First-principles data

r²SCAN and r²SCAN+rVV10 gives tantalum tetrachloride (TaCl4) in C2/m, No. 12 a static dielectric constant ε_0 of 6.4.
r2SCAN predicts that MgGaPO in Pca21, No. 29 has a static dielectric constant ε_0 of 10.6.